Formula  Symmetry  Theory  Effective density of states in the valence band at 300 K [per cm³]  Spacing between the uppermost valence band and the next one of like spin [eV]  Energy offset to the valence-band maximum of the other spin channel [eV]
CsCr5Se8  C2/m  DFT-r2SCAN  8.6e+19  0.03  0.26
PbCrPuO6  P-31c  DFT-r2SCAN  3.2e+20  0.00  0.72
CaGd2B10O19  C2  DFT-r2SCAN  9.4e+20  0.01  0.06
Ag3Zn2F8  No. 12  DFT-r2SCAN  3.2e+20  0.00  0.04
KLiIrCl6  No. 163  r2SCAN+rVV10  2.7e+20  0.00  0.18
HgUBr3  No. 148  r2SCAN+rVV10  2.4e+21  0.00  1.83
Na4CrTi3S8  No. 160  DFT-r2SCAN  4.4e+20  0.00  1.27
V2WSe4S2  P3m1  r2SCAN+rVV10  2.3e+19  0.27  0.05